Simulation summary

compound	space group	system	theory	lattice thermal conductivity within one 100 nm grain (a) [W/(m K)]	lattice thermal conductivity within one 100 nm grain (b) [W/(m K)]	lattice thermal conductivity within one 100 nm grain (c) [W/(m K)]
trigonal BaMg2Sb2	P-3m1	600 K	r2SCAN+rVV10	2.6	2.6	2.4